{"formula": "rhombohedral HfZrSnSe6", "sg": "R3, no. 146", "xc": "rVV10", "unit cell volume (hexagonal axes) [Å³]": 717.2, "number of atoms in the cell": 27, "volume per atom [Å³]": 26.56}
{"formula": "orthorhombic ScPb2NbO6", "sg": "Pmm2, no. 25", "xc": "MACE-MPA-0 (machine-learned potential)", "unit cell volume (Z = 1) [Å³]": 144.9}